Calculated properties

Task: estimate the r2SCAN result for PbTcO4Cl [Pmn21].
Answer: electronic band gap at the r2SCAN level without SOC 2.99 eV

Q: What does r2SCAN give for Li2HfSe3 [C2/m]?
A: The hole effective mass along the b axis is 0.50 mₑ, the effective mass of holes in the a direction is 0.51 mₑ and the hole effective mass perpendicular to the ab plane is 1.9 mₑ.

Q: What does r²SCAN, from the Fermi surface give for Hf3AlC [Cmcm]?
A: The mean intraband plasma frequency is 4.14 eV.

Task: estimate the PET-OMAD-S (machine-learned potential) result for Pb3Hg5Se8 [P3m1].
Answer: atomic volume 32.0 Å³/atom

Q: What does r2SCAN give for Hf2AlC [R-3m]?
A: The color coordinate L* is 75, the redness (a*) is 0.00, the CIELAB b* (+ yellow, − blue) is 2 and the chroma (C*ab) is 2.

Q: What does HSE06 + spin-orbit coupling give for holes in Zr3Ni4Ge4 [Immm]?
A: The Seebeck coefficient S at T = 600 K and doping concentration 1e+18 cm⁻³ is 19 μV K⁻¹, the Seebeck coefficient S at T = 600 K and doping concentration 1e+19 cm⁻³ is 19 μV K⁻¹, the Seebeck coefficient S at T = 600 K and doping concentration 1e+20 cm⁻³ is 20 μV K⁻¹ and the Seebeck coefficient S at T = 600 K and doping concentration 1e+21 cm⁻³ is 27 μV K⁻¹.

Task: estimate the HSE06, as a correction to r²SCAN+rVV10 result for a (221) slab of Ag2CdSiTe3Se [Cm] (remark: a learned potential puts a cut that couldn't be used 0.08 J/m² lower).
Answer: surface HSE06-calculated ionization energy (IE) 5.49 eV and surface HSE06 electron affinity 4.24 eV

Q: What does r2SCAN give for the tantalum disilicide/indium phosphide (001) interface?
A: The interfacial energy σ is 1.41 J/m2.

Task: estimate the PBEsol result for EuZnIn [Imm2] ((001) in-plane biaxial strain of +1.6%, no out-of-plane cell relaxation).
Answer: spin polarisation in the vicinity of the Fermi level 72.47 %, largest single-site spin moment (m_max) 6.829 Bohr magnetons, elastic strain energy 4.277 meV atom⁻¹ and mean in-plane stress (negative in compression) 1.740 GPa

Task: estimate the r²SCAN+rVV10 result for K2SrCeSe4 [P2/m] (temperature: 300 K).
Answer: median speed of the phonons responsible for heat conduction along the easiest heat-flow direction 1.4 km/s and τ_median of heat carriers along the axis of largest κ 11 ps

Q: What does r²SCAN+U give for a random alloy of Fe1.25In0.75O3 [R-3c]?
A: The mean abs. μ_spin in Fe spheres is 3.92 Bohr magnetons and the mean abs. μ_spin in O spheres is 0.08 Bohr magnetons.

Task: estimate the r2SCAN result for Ti4Ni2Ga5 [P2/m].
Answer: volume scaling exponent of the magnetic moment 0.51 and bulk modulus under hydrostatic loading 128 GPa